First-principles data

* B1 CZr: PET-OMAD-S (machine-learned potential) average linear CTE at 300 K 4.451 ×10⁻⁶ K⁻¹, Grüneisen constant γ at 300 K 1.234, C_p(300 K) 38.26 J/(mol K), absolute entropy at 298.15 K 34.48 J/(mol K); vs experiment: linear thermal expansion coefficient = 6.74 10⁻⁶/K (ceramic, hot-pressed, 97.8% dense), heat capacity = 38 J/(mol K), standard entropy = 33.32 J/(mol K) (298 K)
* TiB (space group Cmcm): PBEsol, quasi-harmonic to first order, at constant pressure isobaric heat capacity C_p at 300 K (PBEsol) 36.2 J/(mol K)